Computed values

* orthorhombic BBaPd4 (space group Pnma, orthorhombic): r2SCAN volume of the unit cell 417.8 Å³, number of atoms in the cell 24, volume per atom 17.41 Å³
* MnIn2F6 (space group Imma): r²SCANh cell volume (Z = 4) 668.5 Å³, volume per atom 18.57 Å³
* monoclinic I4Ru2Se2Sn (space group C2/m, monoclinic): r2SCAN cell volume V 537.8 Å³, number of atoms in the cell 18
* Pb2MgCdSn2Se6 (space group C2): PBEsol unit-cell volume 610.8 Å³, number of formula units Z 2
* monoclinic LuSi4Y3 (space group Cm, monoclinic): PET-MAD-S 1.6 (machine-learned potential) unit cell volume 340.0 Å³, number of atoms in the cell 16
* orthorhombic CuHfMgO4 (space group Imma, orthorhombic): r2SCAN unit cell volume 319.9 Å³, number of formula units Z 4
* monoclinic Na2PtRh2Se6 (space group C2/m, monoclinic): r2SCAN cell volume V (22 atoms) 492.4 Å³, volume per atom 22.38 Å³
* rhombohedral GeMo3SnTi3 (space group R3, rhombohedral): PBEsol cell volume (hexagonal axes) 378.0 Å³, number of atoms in the cell 24, volume per atom 15.75 Å³
* Rb3AuPb4 (space group Pmmn): r2SCAN unit-cell volume (16 atoms) 664.2 Å³
* BaPtIrSi2 (space group I-4m2): LDA unit-cell volume 195.9 Å³, number of formula units Z 2
* rhombohedral B3Fe2Ni (space group R32, rhombohedral): PET-OMat-S (machine-learned potential) volume of the conventional unit cell (hexagonal axes) 150.3 Å³, number of atoms in the cell 18
* tetragonal HfO8SiSn2 (space group I-4m2, tetragonal): PBEsol volume of the conventional unit cell 287.1 Å³, number of atoms in the cell 24